DFT results

According to r2SCAN, Ba2LaZrO6 (C2/m) has a PDOS(E_F) of barium 5d orbitals per eV per atom of Ba of 0.049, a PDOS(E_F) of lanthanum 5d orbitals per eV per atom of La of 0.027, a PDOS(E_F) of lanthanum 4f orbitals per eV per atom of La of 0.12, a PDOS(E_F) of zirconium 4d orbitals per eV per atom of Zr of 0.018 and a PDOS(E_F) of oxygen 2p orbitals per eV per atom of O of 1.00.
At the r2SCAN+rVV10 level, Fm-3m Ag(111) on Fm-3m Cs2PbCl6(111) (remark: this method failed a lab check: work of separation) shows an ideal work of separation of 1.17 J/m2.